Simulation summary

TiRhAs [F-43m]
functional: optB86b-vdW
unit cell volume: 201.8 Å³
number of formula units Z: 4
volume per atom: 16.82 Å³

Sn3SiGe4 [P-43m]
functional: r²SCAN
cell volume V: 213.4 Å³
number of atoms in the cell: 8

GaAl₄BAs₆ [Cm]
functional: r²SCAN
volume of the unit cell (Z = 2): 510.2 Å³

ordered W₀.₈Mo₀.₂C [Amm2]
functional: HSE
volume of the conventional unit cell (20 atoms): 205.1 Å³

CaHf₁₅O₃₁ [P1]
functional: r²SCAN
unit cell volume (47 atoms): 559.8 Å³

Y₂FeRu₃As₂P₂ [C2]
functional: HSE
unit cell volume: 316.0 Å³
number of atoms in the cell: 20

RuSn₂ [I4/mcm]
functional: GGA-PBEsol
volume of the unit cell (Z = 4): 230.2 Å³
volume per atom: 19.18 Å³

IrNi₃Ge₂Si₂ [Pm]
functional: GGA-PBE
unit cell volume (Z = 1): 109.2 Å³

CsTlF₃ [Fm-3m]
functional: PET-MAD-S 1.6 (machine-learned potential)
unit cell volume (40 atoms): 874.7 Å³

Ca2MnTaO6 [P21/m]
functional: r2SCAN+U
volume of the unit cell: 235.8 Å³
number of formula units Z: 2

SrCoO₂ [Pmn2₁]
functional: r²SCAN
volume of the conventional unit cell: 111.8 Å³
number of formula units Z: 2
volume per atom: 13.98 Å³

YGa6 [Pm-3m]
functional: LDA
unit cell volume: 194.6 Å³
number of atoms in the cell: 7

Er₂Eu₃Ga₃ [P6₃/mcm]
functional: PBE+U
conventional cell volume: 469.4 Å³
number of formula units Z: 2
volume per atom: 29.34 Å³

Nb₄CrCuB₄ [P4/m]
functional: GGA-PBEsol
volume of the conventional unit cell: 112.4 Å³
number of atoms in the cell: 10
volume per atom: 11.24 Å³

NbN [Fm-3m]
functional: SCAN
cell volume V (8 atoms): 85.44 Å³
volume per atom: 10.68 Å³

Li₂SnO₃ [C2/m]
functional: HSE
cell volume V (Z = 4): 237.8 Å³
volume per atom: 9.910 Å³

Li₂ZnSiSe₂Te₂ [C2]
functional: SOGGA
unit cell volume: 392.6 Å³
number of formula units Z: 2
volume per atom: 24.54 Å³

PtAs2 [P-3m1]
functional: r2SCAN+rVV10
unit cell volume (3 atoms): 54.93 Å³

andalusite (Al₂SiO₅)
functional: r²SCAN
unit cell volume (32 atoms): 342.1 Å³

Hf₃Zr₂BSb₃ [P6₃/mcm]
functional: r2SCAN+rVV10
conventional cell volume: 350.5 Å³
number of formula units Z: 2

LiTi2Cl6 [P-1]
functional: r2SCAN+rVV10
cell volume (9 atoms): 193.0 Å³

ordered GaSb₀.₅As₀.₅ [Cm]
functional: PET-OMat-S (machine-learned potential)
volume of the unit cell: 430.0 Å³
number of atoms in the cell: 16
volume per atom: 26.88 Å³

CsAg3Hg2SnAs4Se12 [P-42c]
functional: r2SCAN+rVV10
unit cell volume (46 atoms): 1296 Å³
volume per atom: 28.18 Å³

CuIn₃P₂Te₂ [P-4m2]
functional: HSE
cell volume V: 223.7 Å³
number of atoms in the cell: 8
volume per atom: 27.96 Å³

ordered Mo₀.₂₅W₀.₇₅S₀.₂₅Se₁.₇₅ [Cm]
functional: rev-vdW-DF2
unit cell volume (24 atoms): 487.0 Å³

Th₂RuSe [R-3m]
functional: r2SCAN+rVV10
unit cell volume (hexagonal axes): 316.0 Å³
number of atoms in the cell: 12

Ra₂AuO₄ [I4/mmm]
functional: r²SCAN
volume of the conventional unit cell: 243.9 Å³
number of formula units Z: 2

ordered Mg₀.₂Zn₀.₈Se₀.₂Te₀.₈ [R3m]
functional: PET-OMat-S+D3(BJ) (machine-learned potential)
unit cell volume (hexagonal axes, 30 atoms): 838.8 Å³
volume per atom: 27.96 Å³

Ir₂NiCoAl₈ [C222]
functional: GGA-PBEsol
cell volume (Z = 2): 358.4 Å³
volume per atom: 14.93 Å³

PtHgIn [R3m]
functional: optB88-vdW
unit cell volume (hexagonal axes, Z = 3): 208.1 Å³

LaNi₂Ge₂ [I4/mmm]
functional: MACE-MPA-0 (machine-learned potential)
volume of the conventional unit cell: 175.4 Å³
number of formula units Z: 2
volume per atom: 17.54 Å³

InGaB2As4 [Amm2]
functional: HSE
cell volume V (16 atoms): 305.7 Å³